Calculated properties

## orthorhombic Y$_3$RuZn$_2$ in Cmmm
DFT-r2SCAN results
bulk modulus: 78 GPa

## Pd7Pb in Fm-3m, on the lattice of Ag7Pb
DFT-r2SCAN results
bulk modulus: 58 GPa

## hexagonal Y$_2$LuScO$_6$ in P-6m2
DFT-PBEsol results
bulk modulus: 156 GPa

## trigonal TlAs$_3$O$_8$ in P-3
DFT-r2SCAN results
bulk modulus: 38 GPa

## rhombohedral Sc$_3$S$_2$ in R-3m
r²SCAN+rVV10 results
bulk modulus: 90 GPa

## Pd2AuGe4 in R-3m
DFT-r2SCAN results
bulk modulus: 111 GPa

## SrPd3Se4 in Pm-3n
DFT-r2SCAN results
bulk modulus: 84 GPa

## BeAl2O4 in Pnma
revPBE+D3 results
bulk modulus: 222 GPa
observed: bulk modulus = 242 GPa (chrysoberyl, single crystal, isothermal, pressure derivative assumed 4, static compression)